Formula, Space group, Method, Remark, Result
CaEu₂NbO₆, "P2₁/c, #14", DFT-r2SCAN, -, states at the Fermi level 1.04 per eV per atom
amorphous Be2La2O5 on GaN, -, r2SCAN with hybrid band edges, a learned potential made the glass; this method failed a lab check: barrier for electrons, electron barrier 1.857 eV